| crystal | space group | functional | result |
|---|---|---|---|
| orthorhombic Y₂FeRh₂Ir₂B₄ | Fmmm, no. 69 | DFT-r2SCAN | stiffness coefficient c11 449 GPa; stiffness coefficient c12 101 GPa; stiffness coefficient c13 111 GPa; stiffness coefficient c22 294 GPa; stiffness coefficient c23 154 GPa; stiffness coefficient c33 418 GPa |
| rhombohedral LaNi₂Zn | R3̄m, no. 166 | DFT-r2SCAN | stiffness coefficient c11 157 GPa; stiffness coefficient c12 62.6 GPa; stiffness coefficient c13 52.7 GPa; stiffness coefficient c33 134 GPa; stiffness coefficient c44 20.9 GPa; stiffness coefficient c14 -1.1 GPa |
| monoclinic Na₄CrSbO₆ | C2, no. 5 | r2SCAN+U | stiffness coefficient c11 241 GPa; stiffness coefficient c12 68.4 GPa; stiffness coefficient c13 36.7 GPa; stiffness coefficient c22 242 GPa; stiffness coefficient c23 35.9 GPa; stiffness coefficient c33 180 GPa |
| monoclinic YAuTe₂ | Cm, no. 8 | r2SCAN+rVV10 and r2SCAN | stiffness coefficient c11 53.9 GPa; stiffness coefficient c12 18.5 GPa; stiffness coefficient c13 15.0 GPa; stiffness coefficient c22 76.4 GPa; stiffness coefficient c23 22.3 GPa; stiffness coefficient c33 62.3 GPa |
| tetragonal MnV₂O₄ | I4₁/a, no. 88 | r2SCAN+U | stiffness coefficient c16 2.0 GPa |
| MgZnS2 | Cm | DFT-r2SCAN | stiffness coefficient c44 23.6 GPa; stiffness coefficient c55 28.2 GPa; stiffness coefficient c66 23.4 GPa; stiffness coefficient c15 6.3 GPa; stiffness coefficient c25 -3.6 GPa; stiffness coefficient c35 -2.1 GPa |
| Zr3CBi | Cmcm | DFT-r2SCAN | stiffness coefficient c11 217 GPa; stiffness coefficient c12 97.0 GPa; stiffness coefficient c13 88.5 GPa; stiffness coefficient c22 127 GPa; stiffness coefficient c23 106 GPa; stiffness coefficient c33 256 GPa |
| Sc4Cu2ZnAl | R-3m | DFT-r2SCAN | stiffness coefficient c11 158 GPa; stiffness coefficient c12 61.6 GPa; stiffness coefficient c13 44.2 GPa; stiffness coefficient c33 176 GPa; stiffness coefficient c44 38.0 GPa; stiffness coefficient c14 -19.4 GPa |
| triclinic La₂Ti₃O₉ | P1̄, no. 2 | DFT-r2SCAN | stiffness coefficient c11 239 GPa; stiffness coefficient c12 117 GPa; stiffness coefficient c13 92.5 GPa; stiffness coefficient c22 157 GPa; stiffness coefficient c23 95.8 GPa; stiffness coefficient c33 215 GPa |
| tetragonal Sc₂CoCu | P4/mmm, no. 123 | DFT-r2SCAN | stiffness coefficient c11 167 GPa; stiffness coefficient c12 59.1 GPa; stiffness coefficient c13 66.7 GPa; stiffness coefficient c33 156 GPa; stiffness coefficient c44 53.0 GPa; stiffness coefficient c66 54.9 GPa |
| rhombohedral ZrAu₄Ga₂ | R3̄m, no. 166 | DFT-r2SCAN | stiffness coefficient c11 181 GPa; stiffness coefficient c12 115 GPa; stiffness coefficient c13 99.7 GPa; stiffness coefficient c33 124 GPa; stiffness coefficient c44 24.1 GPa; stiffness coefficient c14 -2.9 GPa |
| monoclinic ordered Hf₀.₅Ti₀.₅PdSn | Pm, no. 6 | DFT-r2SCAN | stiffness coefficient c44 67.3 GPa; stiffness coefficient c55 67.7 GPa; stiffness coefficient c66 45.8 GPa; stiffness coefficient c15 0.1 GPa; stiffness coefficient c25 0.0 GPa; stiffness coefficient c35 -0.1 GPa |